Formula; Space group; Case; Functional; Remark; Result
trigonal Cu3Al3SeS5; No. 157; -; r2SCAN+D3(BJ); doubtful; hole mass (harmonic mean over directions) 1.378 m_e
hexagonal Ga4Au6Ca; No. 174; -; r2SCAN meta-GGA; -; energy of formation -0.3 eV/atom
triclinic NaHAt; No. 2; -; r2SCAN+rVV10; -; "quadrupole coupling size (H) 0.220 MHz; highest NQR line (H) 0.165 MHz; field gradient Vzz (At) 3.41 ×10²¹ V/m²; field gradient's asymmetry (At) 0.74"
orthorhombic ruthenium tetracarbonyl; No. 72; holes; HSE06 with spin–orbit coupling; -; "highest power factor over relaxation time (300 K) 12 ×10¹⁰ W/(m K² s); highest power factor over relaxation time (600 K) 22 ×10¹⁰ W/(m K² s); highest power factor over relaxation time (900 K) 29 ×10¹⁰ W/(m K² s)"
orthorhombic BaSi6ON8; No. 44; S atom occupying a N lattice site, Wyckoff 4c, x = 0.23, y = 0, z = 0.44, in the chemical potential limit that most favors the defect; r2SCAN with HSE06 band edges; -; "formation energy with Fermi level at valence band top (charge 0) 4.15 eV; formation energy with Fermi level at valence band top (charge -1) 8.28 eV"
rhombohedral NiPt; No. 166; using the CuNi cell parameters; CHGNet 0.3.0 (machine-learned potential); -; lowest optical phonon at the zone centre (negative if imaginary) 104.5 cm⁻¹
monoclinic CdCu2GeSeS3; No. 8; F atom occupying a S lattice site, 2a site at (0.89, 0, 0.75); HSE06 hybrid DFT; -; "transition level above valence band (+1/-1) 1.00 eV; transition level below conduction band (+1/-1) 0.41 eV"
monoclinic CuRuNbW; No. 10; -; DFT-LDA; -; volume 14 Å³/atom
trigonal V2Ca4O9; No. 165; (0001)-oriented surface, Ca termination above 3 O; r2SCAN meta-GGA; -; outer atoms move out from slab middle (Ca) -0.39 Å
monoclinic V2GaCl6; No. 12; -; HSE06 hybrid DFT; -; "sizes of the largest moments within atomic spheres (V) 2.42 μB; sizes of the largest moments within atomic spheres (Ga) 0.31 μB; sizes of the largest moments within atomic spheres (Cl) 0.12 μB"
TiNi martensite; -; sheared by +2.4% between the [100] and [010] axes; r2SCAN meta-GGA; -; lowest optical phonon at the zone centre (negative if imaginary) 154.9 cm⁻¹
orthorhombic MgCa2Se3; No. 71; -; PET-MAD-S 1.6 (machine-learned potential); without LO-TO splitting; top optical phonon 227 cm-1